DFT results

* tetragonal MgReSbBi (No. 139): PET-OMAD-S (machine-learned potential) volume of the conventional unit cell (Z = 4) 350.7 Å³
* tetragonal ordered Ga₀.₂Al₀.₈P (No. 82): PBE unit cell volume 417.3 Å³, number of atoms in the cell 20
* cubic CmPd₃ (No. 221): rVV10 cell volume V 74.01 Å³, number of atoms in the cell 4
* TlOCl (P4/nmm): r2SCAN+rVV10 cell volume V (6 atoms) 101.5 Å³
* tetragonal PbTiO3 (P4mm): rev-vdW-DF2 conventional cell volume 64.03 Å³, number of formula units Z 1, volume per atom 12.81 Å³
* jamesonite (Pb₄FeSb₆S₁₄): r2SCAN0 unit cell volume 1254 Å³, number of atoms in the cell 50
* monoclinic BiRuI (No. 11): r2SCAN cell volume V 167.1 Å³, number of atoms in the cell 6
* monoclinic Ga₂AlAs₃ (No. 8): MACE-MPA-0 (machine-learned potential) unit cell volume (Z = 4) 567.7 Å³